- Zn4Ca2GeSi3 (space group P-4m2, No. 115): DFT-r2SCAN Ge quadrupolar coupling magnitude 57.8 MHz, highest-frequency Ge NQR line 9.64 MHz
- Mg8Hg16Cd7SnS32 (space group I-42m): HSEsol calculated band gap Eg 0.84 eV
- In11Ge48Se16S25 glass (at.%): r²SCAN with HSE06's shift (remark: a learned potential made the glass; this method failed a lab check: Tauc gap, between like materials) calculated optical band gap Eg from the Tauc plot 0.614 eV
- Sr2Rh5B2 (space group R-3m): DFT-r2SCAN volume-normalised absorption cross-section of a small spherical particle in water over 400–700 nm 22 μm²/μm³, volume-normalised absorption cross-section of a small spherical particle in water over 700–1350 nm 5.7 μm²/μm³
- Pnma GeS(001) on Fd-3m Ge(111): r²SCAN+rVV10 with HSE06 band edges hole barrier from GeS into Ge -1.03 eV, electron barrier from Ge into GeS -0.02 eV
- Ga2B4N5As (space group P3m1): rVV10 DOS within ~0.4 eV of EF 0.139 states/eV per atom
- PtCdPb2O6 (space group Cmmm, No. 65): DFT-r2SCAN total ms (with SOC) 0.08 μB per formula unit
- Al2Sr3Ge2 (space group C2/m, No. 12): DFT-r2SCAN plasma frequency 2.75 eV, vF,rms 4.80 ×10⁵ m/s, ρ0λ product 32.1 ×10⁻¹⁶ Ω m², smallest intraband plasma frequency 1.81 eV, max. plasma freq. 3.32 eV, ρ0λ along the best axis 23.6 ×10⁻¹⁶ Ω m²